Within hybrid DFT (HSE06), MnSnO3 [R3c] is found to have a HSE06-calculated average altermagnetic (AM) splitting of opposite-spin bands of 0.0352 eV. InVO3 [Pnma] was studied in hybrid DFT (HSE06), where its HSE06-calculated average altermagnetic (AM) splitting of opposite-spin bands equals 0.009 eV. Within a study of an altermagnet's splitting in HSE06 (with r²SCAN+U's k-mesh correction), tetragonal MnLiO2 [I41/a, no. 88] (remark: from a coarse k-mesh) is found to have a HSE06-calculated average altermagnetic (AM) splitting of opposite-spin bands of 0.179 eV. monoclinic VFeO4 [Cc, no. 9] was studied in hybrid DFT (HSE06), where its HSE06-calculated average altermagnetic (AM) splitting of opposite-spin bands equals 0.101 eV.